DFT results

| Compound | Space group | Case | Theory | Remark | Surface energy σ [J/m2] |
|---|---|---|---|---|---|
| Cu2B2Se3S | C2 | (210) surface | r²SCAN | - | 0.39 |
| hexagonal UPd2Al3 | P6/mmm | (10-10) facet | r²SCAN | - | 1.54 |
| Ba4SrZn5 | P4/mmm | (110) surface, 8.4 Å film | HSE | doubtful: it includes the strain energy of another functional's geometry | 0.46 |
| orthorhombic La2Cu2O5 | Pbam | (111) facet, top layer O (out of LaCuO), then La, Cu, O, O, LaCu (out of LaCuO) and O | r²SCAN | - | 1.10 |
| triclinic C12H36AgBiI12N4 | P-1 | (001) facet, top layer I, then I and H | r2SCAN+rVV10 | - | 0.17 |
| tetragonal PdCu5Al2 | P4/mmm | (110) facet | r²SCAN | - | 1.42 |
| SnNb5Se8 | C2/m | (010) surface, ending in SnNb5Se8 over SnNb5Se8 | r²SCAN | - | 0.71 |
| BeHg3Te4 | I-42m | (100) surface, 6.3 Å film | PET-OMAD-S (machine-learned potential) | - | 0.43 |
| monoclinic Na2MgGeO4 | Pc | (10-1) facet | r²SCAN | - | 0.98 |
| orthorhombic BiTa29N50 | Amm2 | (010) facet | r²SCAN | - | 1.48 |
| orthorhombic nickel sulphate (NiSO4) | Pnma | (021) facet | r2SCAN+U | - | 0.62 |
| rhombohedral ordered WTe0.5Se1.5 | R3m | (0001) facet | r²SCAN | - | 0.04 |
| monoclinic Au2TeSe2 | C2/m | (101) facet | r2SCAN+rVV10 | - | 0.40 |
| hexagonal Y2ZrBi2Se | P63/mmc | (21-30) facet | r²SCAN | - | 0.88 |
| La6CuSe5 | C2/m | (010) surface, 12.7 Å film | r²SCAN | - | 0.87 |
| orthorhombic La2Re3O9 | Imma | (121) facet | r²SCAN | - | 1.12 |